Computed values

With r2SCAN+D3(BJ), we obtain for aluminium diboride [P6/mmm] a unit-cell volume (3 atoms) of 24.93 Å³ and a volume per atom of 8.310 Å³.
Calculations on HgCd3Te4 [R3m] with PBEsol yield a cell volume V (hexagonal axes) of 824.9 Å³, a number of formula units Z of 3 and a volume per atom of 34.37 Å³.
With PET-OMat-S (machine-learned potential), we obtain for AgW3 [Pm-3m] a conventional cell volume of 64.72 Å³ and a number of atoms in the cell of 4.
With r2SCAN, we obtain for SrBaSiO4 [Cmc21] a cell volume of 433.7 Å³ and a number of formula units Z of 4.
With SevenNet-0+D3(BJ) (machine-learned potential), we obtain for cubic CsCdCl3 [Pm-3m] a unit cell volume (Z = 1) of 147.2 Å³ and a volume per atom of 29.44 Å³.
Calculations on Pb3Sn2S2Te3 [C2] with LDA yield a unit cell volume (Z = 2) of 569.4 Å³.
Calculations on NiF4 [C2/m] with r2SCAN yield a unit cell volume of 233.0 Å³ and a number of formula units Z of 4.
With Stillinger-Weber (force field), we obtain for Hg2Zn2Se3Te [Pm] a cell volume of 212.5 Å³ and a number of formula units Z of 1.